Computed values

| formula | space group | functional | remark | result |
|---|---|---|---|---|
| Zn₅Si₂O₈(O₂) | C222₁ | r²SCAN | - | modulus of elasticity in tension 92 GPa |
| C-H glass (48 at.% H, balance C, 1.693 g/cc) | - | r2SCAN+rVV10 | a learned potential made the glass | modulus of elasticity in tension 96.185 GPa; average number of nearest neighbors per atom 3.470; average bond length 1.490 angstrom; E_form 0.097 eV/atom; pressure (−Tr(σ)/3) 5.448 GPa |